Calculated properties

| crystal | space group | functional | result |
|---|---|---|---|
| Ag4Cu3AuSb4 | I-42m | PET-MAD-S 1.6 (machine-learned potential) | unit cell volume (24 atoms) 468.9 Å³; volume per atom 19.54 Å³ |
| willemite-II Si3N4 | I-43d | DFT (PBEsol) | unit cell volume (Z = 4) 269.2 Å³ |
| Zn4SSeTe2 | Pm | SevenNet-0 (machine-learned potential) | unit cell volume 205.2 Å³; number of formula units Z 1 |
| Sr2PbGeO6 | Fm-3m | r2SCAN meta-GGA | unit cell volume (Z = 4) 518.4 Å³; volume per atom 12.96 Å³ |